{"formula": "InAl4As5", "sg": "P2_1", "xc": "r2SCAN", "net magnetisation per formula unit [μB]": 0.00}
{"formula": "MnVO4", "sg": "Imma", "xc": "r2SCAN+U+rVV10", "net moment per formula unit [μB]": 0.00}
{"formula": "Th2S3-type dititanium trioxide", "xc": "r2SCAN", "magnetic moment [μB per formula unit]": 0.00}
{"formula": "Ca23ZnTi4O32", "sg": "Cmmm", "xc": "r2SCANh", "total spin moment per formula unit [μB]": 0.00}
{"formula": "Nb3NiSi3", "sg": "C2/m", "xc": "r2SCAN", "total spin moment per formula unit [μB]": 0.00}
{"formula": "Hf2CoCuGe2", "sg": "P3m1", "xc": "r2SCAN", "magnetic moment [μB/formula unit]": 0.00}
{"formula": "zinc-blende copper monofluoride", "xc": "r2SCANh", "magnetic moment [μB per formula unit]": 0.00}
{"formula": "Ba2Fe2Ti4O13", "sg": "C2/m", "xc": "r2SCAN+U", "net magnetic moment [μB per formula unit]": 0.00}
{"formula": "Co2CuIn", "sg": "P4/mmm", "xc": "HSE06", "remark": "another spin order may be lower", "total spin moment [μB/formula unit]": 3.71}
{"formula": "ThAs", "sg": "Fm-3m", "xc": "r2SCAN+rVV10", "total magnetic moment [μB per formula unit]": 0.00}
{"formula": "Na2LiVO3", "sg": "Pnnm", "xc": "r2SCAN", "total magnetic moment [μB/formula unit]": 0.00}
{"formula": "TiCo7", "sg": "Fm-3m", "xc": "r2SCAN", "total spin moment [μB per formula unit]": 10.54}
{"formula": "MnCoCuGe2", "sg": "Pmma", "xc": "r2SCAN", "net magnetisation per formula unit [μB]": 0.00}
{"formula": "TaMnSi", "sg": "Pnma", "xc": "r2SCAN", "magnetic moment [μB per formula unit]": 2.06}
{"formula": "Ca3YAlGeTe2O14", "sg": "C2/m", "xc": "HSE06", "total magnetic moment per formula unit [μB]": 0.00}
{"formula": "manganese disilicide", "sg": "Cmcm", "xc": "r2SCAN", "magnetic moment per formula unit [μB]": 0.00}